Ag$_5$Ga$_2$ (space group No. 15) / r2SCAN+rVV10 / volume of the unit cell: 464.8 Å³ / number of atoms in the cell: 28 / volume per atom: 16.60 Å³
SrCaBr$_3$Cl (space group No. 160) / MACE-MPA-0 (machine-learned potential) / volume of the unit cell (hexagonal axes, 18 atoms): 562.1 Å³
MgNi3Sn2 (space group P6/mmm) / DFT-r2SCAN / cell volume (6 atoms): 100.3 Å³
TiNi$_5$Sb (space group No. 123) / LAK / cell volume V: 97.90 Å³ / number of atoms in the cell: 7 / volume per atom: 13.99 Å³